{"formula": "CaZnSnF6", "sg": "P312", "xc": "r²SCAN", "remark": "signs depend on the cell's orientation", "nonlinear optical coefficient d22 [pm/V]": -0.31}
{"formula": "monoclinic NaAcNbN3", "sg": "C2/c", "xc": "r²SCAN", "ΔE(VB1–VB2) [eV]": 0.23}
{"formula": "triclinic Cu2F5", "sg": "P-1", "xc": "r²SCAN", "mh* at 14° from [101] [mₑ]": 4.7, "mh* at 22° from [10−1] [mₑ]": 40}
{"formula": "cubic Pd13Te3(111)/orthorhombic GeSe(100) stack", "xc": "r2SCAN+rVV10", "remark": "this method failed a lab check: work of separation", "work per unit area to separate the interface into two free surfaces [J/m2]": 1.83}
{"formula": "monoclinic zirconium oxide", "sg": "P2_1/c", "case": "B_Zr", "xc": "r2SCAN with HSE06 band edges", "emission linewidth at 300 K for electron capture by the 0 charge state [eV]": 0.72}
{"formula": "monoclinic C10H16N2O3Te4", "sg": "C2/c", "xc": "rVV10", "computed band gap [eV]": 1.61}
{"formula": "Cu3Au-type CrPt3", "xc": "HSE12s", "electronic DOS in a window of about ±0.4 eV centered on the Fermi energy [states/eV per atom]": 0.809, "spin polarisation in the vicinity of the Fermi level [%]": 50.40, "max. atomic spin moment ms [μ_B]": 3.632, "experiment": "ordered moment 2.22 μB (for Cr, 300 K, ordered alloy)"}
{"formula": "trigonal HfZrNb2N4", "sg": "P3m1", "case": "(11-20) surface plane, 4.6 Å thick film", "xc": "r²SCAN", "computed band gap [eV]": 0.00}
{"formula": "InAl2Te3", "sg": "C2/m", "xc": "LDA", "effective mass of electrons [mₑ]": 0.23}
{"formula": "Hf2TiS3Se3", "sg": "P3m1", "xc": "optB88-vdW", "volume [Å³ per atom]": 22.7}
{"formula": "tetragonal MnCoNi2", "sg": "P4/mmm", "case": "Ti_Mn, 1-in-8 replacement", "xc": "PET-OMat-S (machine-learned potential)", "ΔE_sub [eV]": -1.20}
{"formula": "trigonal Cd3Zn3S4Te2", "sg": "P3m1", "xc": "HSE12s", "computed largest energy gap near the Fermi level [eV]": 1.362, "computed energy separation between the highest filled and lowest empty states [eV]": 1.362}